Simulation summary

| compound | symmetry | theory | static index of refraction (electronic only) | high-frequency dielectric constant ε_∞ | refractive index at 589 nm | Δn (long-wavelength limit) | birefringence at 589 nm | constringence |
|---|---|---|---|---|---|---|---|---|
| trigonal NaCaNpBr6 | P-31c | r2SCAN+rVV10 shifted to the HSE06 gap | 1.76 | 3.10 | 1.79 | 0.041 | 0.047 | 35 |
| monoclinic KLiCuBr3 | C2/m | r2SCAN+rVV10 shifted to the HSE06 gap | 1.73 | 3.00 | 1.77 | 0.038 | 0.040 | 29 |